Simulation summary

| Crystal | Space group | Case | Theory | Mean in-plane tensile surface stress [N/m] |
|---|---|---|---|---|
| Fe2Pd3Au(101) surface | P4/mmm | top layer FePd, then PdAu | r2SCAN | 1.6 |
| LuGa2(011) surface | Imma | top layer Ga, then Ga and Lu | r2SCAN | 0.8 |
| La3Au4Al2(010) surface | C2/m | top layer La3Au4Al2, then La3Au4Al2 | r2SCAN | 1.2 |
| AgBiF4(001) surface | P4/mmm | top layer half a layer of Ag, then 2 F | r2SCAN | -0.4 |